Calculated properties

Zr3Si4C7 [R3m, rhombohedral] by HSE12s+SOC -> conventional cell volume (hexagonal axes) 533.9 Å³, number of formula units Z 3
CaGa4N4 [R-3m, rhombohedral] by r²SCAN -> conventional cell volume (hexagonal axes) 335.9 Å³, number of atoms in the cell 27
defect chalcopyrite HgGa2Se4 [I-4, tetragonal] by optB88-vdW -> conventional cell volume 371.0 Å³, number of formula units Z 2
Mn2RhIn [F-43m, cubic] by mBEEF (remark: not the ground state) -> conventional cell volume (Z = 4) 253.6 Å³